Formula & Symmetry & System & Method & Calculated VBM–CBM gap [eV] & experimental value \\
\hline
Ac₂O₈PuTl & P2/m & - & DFT-HSE06 & 2.85 & - \\
BaCaS₂ & R3̄m & on the lattice of SrCaS2 & DFT-HSE06 & 2.83 & - \\
marcasite-type ruthenium diarsenide & Pnnm & - & DFT-HSE06 & 0.96 & optical gap = 0.8 eV (300 K, direct, approximate) \\
Sr2Rh2Zn & Immm & - & DFT-r2SCAN & 0.00 & - \\